DFT results

| Formula | Symmetry | System | Theory | Remark | Result | experimental value |
|---|---|---|---|---|---|---|
| rhombohedral Ba$_{2}$BiTaO$_{6}$ | - | - | r2SCAN+rVV10 | - | density 8.09 g/cm³; energy above competing phases 6 meV/atom; cohesive energy 6.08 eV/atom | - |
| Rb3V3O8 | P-3m1 | - | r²SCAN | - | density 4.06 g/cm³; energy above competing phases 2 meV/atom; cohesive energy 5.31 eV/atom | - |
| half-Heusler ScNiSb | - | uniaxial [001] strain of +2.4% | HSE | - | calculated smallest direct gap 1.573 eV | - |
| Cs3LaTe6 | R-3c | - | a learned potential, which relaxed it where DFT didn't | - | volume, as a learned potential alone relaxes it 45.66 Å³ per atom; formation energy, as a learned potential alone relaxes it -1.001 eV per atom; energy above rivals, as a learned potential alone relaxes it 148 meV per atom | - |
| NaEuIrH6 | F-43m | - | r²SCAN | - | density 6.23 g/cm³; energy above competing phases -52 meV/atom; cohesive energy 3.35 eV/atom | - |
| monoclinic Li$_{2}$MoF$_{5}$ | C2/m, no. 12 | - | r2SCAN+U | - | calculated band gap 4.54 eV | - |
| trigonal BaMg$_{2}$Sb$_{2}$ | P$\bar{3}$m1, no. 164 | - | PBEsol+D3 | doubtful: it includes the strain energy of another functional's geometry | formation energy -0.78 eV per atom | - |
| rhombohedral Li$_{2}$MoO$_{3}$(TeO$_{3}$) | R3, no. 146 | - | r2SCAN+rVV10 | - | density 4.81 g/cm³; energy above competing phases 48 meV/atom; cohesive energy 4.81 eV/atom | Li2MoO3(TeO3) (P21/c): density = 4.548 g/cm³ (X-ray density, X-ray structure determination) |